Simulation summary

crystal & symmetry & system & functional & remark & result & experiment \\
\hline
trigonal TiBaO3 & P-3m1 & - & r2SCAN & - & calculated bandgap 2.13 eV & TiBaO3 (P4mm): band gap = 3.25 eV \\
monoclinic V2ZnMgO6 & Cm & - & r2SCAN+U & - & electron density-of-states effective mass 11 m₀; effective density of states at the conduction band edge at 300 K 9.7e+20 cm⁻³; energy separation to the next conduction band of the same spin 0.25 eV; exchange splitting between the conduction band minima of the two spin channels 0.72 eV; mh* 4.5 m₀; hole DOS effective mass 5.7 m₀ & - \\
hexagonal Mg3BN3 & - & platinum dopant on a boron site, 1 of 6 replaced & PBEsol & - & calculated largest spacing between adjacent energy levels near the Fermi level 0.791 eV; calculated HOMO-LUMO energy gap ΔEHL 0.000 eV & - \\
monoclinic Cu2PtLa8 & C2/m & - & r2SCAN & - & imaginary part of the interband dielectric function at 0.5 eV 88; imaginary part of the interband dielectric function at 0.75 eV 62; imaginary part of the interband dielectric function at 1 eV 49; imaginary part of the interband dielectric function at 1.25 eV 42; imaginary part of the interband dielectric function at 1.5 eV 35; imaginary part of the interband dielectric function at 2 eV 22 & - \\
a-Si0.72Y0.21Al0.07O0.383N0.985 & - & - & r2SCAN+rVV10 & a learned potential made the glass; this method failed its lab check; its conductivities tend to be low & thermal conductivity (Allen-Feldman, 100 K) 0.399 W/m-K; thermal conductivity (Allen-Feldman, 150 K) 0.611 W/m-K; thermal conductivity (Allen-Feldman, 200 K) 0.772 W/m-K; thermal conductivity (Allen-Feldman, 250 K) 0.893 W/m-K; thermal conductivity (Allen-Feldman, 400 K) 1.11 W/m-K; thermal conductivity (Allen-Feldman, 500 K) 1.18 W/m-K & - \\
monoclinic C9H7ClN2S2 & P2_1 & - & r2SCAN+rVV10 shifted to the HSE06 gap & - & n(0) 2.05; electronic contribution to the dielectric constant 4.19; refractive index at 589 nm 2.38; optical anisotropy Δn in the long-wavelength limit 0.560; birefringence at a wavelength of 589 nm 1.016; absorption threshold for vertical transitions at α = 1 μm⁻¹ 2.49 eV & - \\
SrNiAl4 & Pmma & - & r2SCAN & - & real relative permittivity (n² − k²) at 633 nm 1.9; optical dielectric constant (imaginary part, 633 nm) 29 & - \\
monoclinic SnBi2Ag3Te6 & C2/m & - & r2SCAN+rVV10 & - & D(EF) 0.18 per eV per atom & - \\
In2Sc3N5 & R3m & - & r2SCAN & without LO-TO splitting & ω_max(Γ) 683 cm⁻¹ & - \\
tetragonal Al2GeSe & I-42d & - & HSE06+SOC & - & undoped a-axis Seebeck coefficient at 900 K -337 uV/K; thermoelectric power of the undoped crystal parallel to the c axis at 900 K -338 uV/K & - \\
monoclinic Al2La4O9 & P2_1/c & vacant oxygen site, 4e Wyckoff site, (x, y, z) = (0.43, 0, 0.11) & r2SCAN with HSE06 band edges & further charges may be stable & zero-phonon energy for hole capture at a centre of charge +1 3.55 eV; reorganization energy for hole capture by the q = +1 defect 0.89 eV; average phonon energy for hole capture in charge state +1 47 meV; lower bound on the Huang–Rhys factor S for hole capture in charge state +1 18.9; classical barrier for nonradiative hole capture in charge state +1 1.99 eV; emission peak energy for radiative hole capture in charge state +1 2.66 eV & - \\
Ba2SrSi6O12N2 & P-3 & - & GW (G0W0@r2SCAN) & - & calculated bandgap 7.55 eV & - \\
CaAl2S4 & Cccm & - & r2SCAN & - & Ca RMS displacement per axis at 298 K 0.121 Å; Al RMS displacement per axis at 298 K 0.095 Å; S RMS displacement per axis at 298 K 0.100 Å & - \\
HfRu(110) (Pm-3m)/BaSnO3(100) (Pm-3m) stack, coincidence cell 3 & - & - & r2SCAN+rVV10 & this method failed a lab check: work of separation & W_sep 3.28 J m-2 & - \\
NbCuAg & P63/mmc & - & HSE06 & - & DOS near EF (about ±0.2 eV) 0.302 states/eV per atom & - \\
tetragonal AlCuBr4 & P-42c & silicon dopant on an aluminum site & r2SCAN+rVV10 with HSE06 band edges & - & (+1/0) thermodynamic transition level above the valence band edge 2.13 eV; (+1/0) thermodynamic transition level below the conduction band edge 1.86 eV; (0/-1) thermodynamic transition level above the valence band edge 2.32 eV; (0/-1) thermodynamic transition level below the conduction band edge 1.66 eV & - \\
Sr2PdO4 & Pbam & - & r2SCAN & - & εs 13.1 & - \\
rhombohedral HgBeS2 & R3m & neutral vacant mercury site, supercell of 28 atoms & r2SCAN & - & calculated largest spacing between adjacent energy levels near the Fermi level 1.360 eV; calculated HOMO-LUMO energy gap ΔEHL 0.000 eV & - \\
orthorhombic MoMgTeO6 & P2_12_12 & vacant molybdenum site, in the growth regime where the defect forms most readily & r2SCAN+rVV10 with HSE06 band edges & - & E_form at the VBM (q = +2) 3.27 eV; E_form at the VBM (q = +1) 4.35 eV; E_form at the VBM (q = 0) 5.58 eV; E_form at the VBM (q = -1) 7.39 eV; E_form at the VBM (q = -2) 8.98 eV; E_form at the VBM (q = -3) 12.48 eV & - \\
orthorhombic CaCr2O9P2 & Pnma & - & r2SCAN+U shifted to the HSE06 gap & - & absorption threshold for vertical transitions at α = 1 μm⁻¹ 4.24 eV; calculated optical absorption onset relative to Eg 0.44 eV; absorption threshold for vertical transitions at α = 10 μm⁻¹ 5.34 eV; direct contribution to the absorption coefficient at 589 nm 0.00 per μm; ideal solar cell efficiency for a 0.5 μm thick absorber with direct absorption only 0.1 % & - \\
Si3N4(10-10) (P31c)/MgSe(100) (Fm-3m) & - & - & r2SCAN+rVV10 with HSE06 band edges & - & hole barrier from Si3N4 into MgSe -1.76 eV; electron barrier from MgSe into Si3N4 1.84 eV & - \\
rhombohedral Ba10N5ICl4 & R-3m & - & r2SCAN+rVV10 shifted to the HSE06 gap & - & calculated optical absorption onset relative to Eg 0.44 eV; absorption threshold for vertical transitions at α = 10 μm⁻¹ 2.97 eV; direct contribution to the absorption coefficient at 589 nm 0.22 per μm; ideal solar cell efficiency for a 0.5 μm thick absorber with direct absorption only 13.9 % & - \\
hexagonal Ir3Ru3W2 & P-6m2 & neutral vacant iridium site, 24-atom supercell, referenced to the pure elements & HSE06 & doubtful: it includes the strain energy of another functional's geometry & defect formation energy 4.32 eV & - \\
CsNbN2 & Fd-3m & - & r2SCAN & - & hull distance 9 meV/atom; E_coh per atom 5.18 eV per atom; mass per unit volume 4.79 g/cm³ & - \\
triclinic SnAu2F8 & P-1 & electrons & HSE06+SOC & - & S at carrier concentration 1e+18 cm⁻³ and T = 600 K -804 uV/K; S at carrier concentration 1e+19 cm⁻³ and T = 600 K -606 uV/K; S at carrier concentration 1e+20 cm⁻³ and T = 600 K -407 uV/K; S at carrier concentration 1e+21 cm⁻³ and T = 600 K -204 uV/K & - \\
GdNiGa4Ge2 & R-3m & - & MACE-MPA-0 (machine-learned potential) & - & VRH shear modulus G 28.98 GPa; VRH-averaged elastic modulus E 76.19 GPa; second-order elastic constant C11 116.4 GPa; second-order elastic constant C12 45.06 GPa; second-order elastic constant C13 46.00 GPa; second-order elastic constant C33 108.5 GPa & - \\
Mg2AgZn & Pmmm & - & r2SCAN & - & imaginary part of the interband dielectric function at 3 eV 3.8; imaginary part of the interband dielectric function at 5 eV 1.7 & - \\
Ag2CdGeTe4 & P-421m & - & r2SCAN+rVV10 & - & volume 31.7 Å³ per atom & - \\
monoclinic Sn3AsSe2 & C2/c & - & r2SCAN+rVV10 & - & Sn 5s PDOS at EF (states/eV/Sn atom) 0.17; Sn 5p PDOS at EF (states/eV/Sn atom) 0.19; As 4s PDOS at EF (states/eV/As atom) 0.033; As 4p PDOS at EF (states/eV/As atom) 0.48; Se 4p PDOS at EF (states/eV/Se atom) 0.26 & - \\
tetragonal Ir2ZrHfCa & I-4m2 & - & r2SCAN & - & D(EF) 0.68 per eV per atom & - \\
orthorhombic MoSe3 & Pnma & - & HSE06 & - & calculated smallest direct gap 0.783 eV & - \\
orthorhombic Ni2TiLa & Amm2 & constrained to the LaScNi2 lattice & PBEsol & doubtful: the average over energy may be far from the value at the Fermi level itself, and can even change the other way & DOS near EF (about ±0.2 eV) 1.100 states/eV per atom & - \\